At the MACE-MPA-0 (machine-learned potential) level, tetragonal ordered HfTiGe₀.₅Si₀.₅ (P4mm, tetragonal) shows a unit cell volume of 104.1 Å³ and a number of atoms in the cell of 6.
According to r2SCAN meta-GGA, orthorhombic Gd₃FeO₆ (Cmc2₁, orthorhombic) has a volume of the unit cell of 554.8 Å³ and a number of formula units Z of 4.
According to DFT (PBE), tetragonal LaYTi₂O₆ (P4/mmm, tetragonal) has a volume of the conventional unit cell of 120.5 Å³ and a number of formula units Z of 1.
According to SevenNet-0 (machine-learned potential), ZnTe has a unit cell volume (8 atoms) of 236.5 Å³.